First-principles data

According to vdW-DF-C09, Ta2Ir in I4/mcm (remark: doubtful: it includes the strain energy of another functional's geometry) has a formation energy of -0.4 eV/atom.

At the r2SCAN with HSE06 band edges level, a germanium vacancy defect in orthorhombic barium digermanate in No. 64 (crystallographic site 8f, atomic coordinates (0, -0.0, 0.36)) shows an emission width at 300 K (electron capture at charge +1) of 0.71 eV.